{"formula": "Sc4Ta2In3N3", "sg": "C2/c", "xc": "r²SCAN", "N(EF) with SOC [per eV per atom]": 0.25}